Computed values

Calculations on amorphous Sm0.7Ba0.3O1.35 on GaN with r2SCAN (remark: a learned potential made the glass) yield an insulator mass density ρ of 6.109 g/cm^3 and an ion-clamped dielectric constant of the insulator of 3.682.
With r2SCAN, we obtain for the amorphous Lu2Si2O7/GaN interface (remark: a learned potential made the glass) an insulator mass density ρ of 5.591 g/cm^3 and an ion-clamped dielectric constant of the insulator of 2.824.